DFT results

orthorhombic InAl3As2Sb2 (No. 25) by DFT-r2SCAN -> volume of the unit cell 218.9 Å³, number of formula units Z 1
orthorhombic Ga3P2As (No. 31) by GFN1-xTB (tight binding) -> volume of the unit cell 275.7 Å³, number of formula units Z 2
NdDyBiO4I (P4mm) by DFT-HSE06 -> volume of the unit cell (Z = 1) 152.2 Å³
hexagonal cesium calcium chloride (No. 194) by PET-OMAD-S+D3(BJ) (machine-learned potential) -> volume of the unit cell (Z = 2) 294.4 Å³, volume per atom 29.44 Å³
rhombohedral tin(IV) sulfide (No. 166) by rev-vdW-DF2 -> volume of the unit cell (hexagonal axes) 627.6 Å³, number of atoms in the cell 27
monoclinic barium bismuth niobium oxide (Ba2BiNbO6) (No. 12) by DFT (LDA) -> volume of the unit cell (20 atoms) 301.7 Å³
triclinic Ru4Ir6Sb11Te9 (No. 1) by r2SCAN+rVV10 -> volume of the unit cell (Z = 1) 669.0 Å³
trigonal BaSr3Pt2 intermetallic (No. 164) by DFT-r2SCAN -> volume of the unit cell 491.2 Å³, number of formula units Z 2
CsAgCaBr4 (P21/m) by r2SCAN+rVV10 -> volume of the unit cell 466.8 Å³, number of atoms in the cell 14
tetragonal K2InCl4F (No. 123) by r2SCAN+rVV10 -> volume of the unit cell (8 atoms) 214.8 Å³
C4H9NO4Se (Pc) by HSE06+D3 -> volume of the unit cell (Z = 2) 374.0 Å³
orthorhombic platinum rhodium boride (PtRhB2) (No. 22) by PET-OMat-S (machine-learned potential) -> volume of the unit cell (Z = 4) 216.0 Å³, volume per atom 13.50 Å³
Sr2ZrSnS6 (P-3m1) by MACE-MPA-0 (machine-learned potential) -> volume of the unit cell 259.8 Å³, number of formula units Z 1
cubic Rb3TeH (No. 221) by DFT-HSE06 -> volume of the unit cell 178.4 Å³, number of formula units Z 1
monoclinic YNi3CuAl intermetallic (No. 10) by DFT-r2SCAN -> volume of the unit cell (Z = 1) 84.78 Å³
monoclinic rubidium hydrogen sulfide (No. 11) by PET-OMat-S (machine-learned potential) -> volume of the unit cell (Z = 2) 166.2 Å³, volume per atom 27.70 Å³
Y3Sn (Pm-3m) by DFT-PBE -> volume of the unit cell 113.0 Å³, number of atoms in the cell 4, volume per atom 28.24 Å³
tetragonal CoZnGa intermetallic (No. 129) by DFT-r2SCAN -> volume of the unit cell 76.02 Å³, number of atoms in the cell 6, volume per atom 12.67 Å³
triclinic cesium lithium aluminum chloride (Cs2Li2Al3Cl13) (No. 1) by r2SCAN+rVV10 -> volume of the unit cell 541.6 Å³, number of formula units Z 1
hexagonal Ti4AuSiN2 (No. 187) by DFT-PBEsol -> volume of the unit cell (Z = 1) 100.3 Å³, volume per atom 12.54 Å³
monoclinic Pd2Ag5 intermetallic (No. 12) by PET-OMat-S (machine-learned potential) -> volume of the unit cell 237.5 Å³, number of atoms in the cell 14, volume per atom 16.96 Å³
tetragonal strontium lead fluoride (Sr3PbF8) (No. 139) by r2SCAN+rVV10 -> volume of the unit cell (Z = 2) 389.5 Å³, volume per atom 16.23 Å³
monoclinic ScBr2Cl (No. 12) by DFT (LDA) -> volume of the unit cell 432.4 Å³, number of formula units Z 4, volume per atom 27.03 Å³
monoclinic sodium strontium iron nitride (NaSr2Fe2N3) (No. 15) by PET-OMat-S (machine-learned potential) -> volume of the unit cell (Z = 4) 519.8 Å³
orthorhombic TiNiSi by DFT-r2SCAN -> volume of the unit cell 155.7 Å³, number of formula units Z 4
MoMnFeGa (F-43m) by vdW-DF-C09 -> volume of the unit cell (Z = 4) 197.0 Å³
BaSrCrO4 (P21/m) by DFT-PBEsol -> volume of the unit cell 230.6 Å³, number of atoms in the cell 14
Pt4Pd6LiNi (I4/mmm) by r2SCAN+rVV10 -> volume of the unit cell (Z = 2) 340.0 Å³, volume per atom 14.17 Å³
tetragonal zirconium zinc germanide (Zr2ZnGe) (No. 123) by MACE-MPA-0 (machine-learned potential) -> volume of the unit cell 74.53 Å³, number of atoms in the cell 4, volume per atom 18.63 Å³
tetragonal copper aluminum sulfide (No. 84) by PET-MAD-S 1.6 (machine-learned potential) -> volume of the unit cell 188.6 Å³, number of atoms in the cell 8
monoclinic Pb5S2I6 (No. 12) by optB86b-vdW -> volume of the unit cell 929.2 Å³, number of formula units Z 2
tetragonal chromium tantalate (No. 109) by MACE-MPA-0 (machine-learned potential) -> volume of the unit cell (Z = 4) 270.4 Å³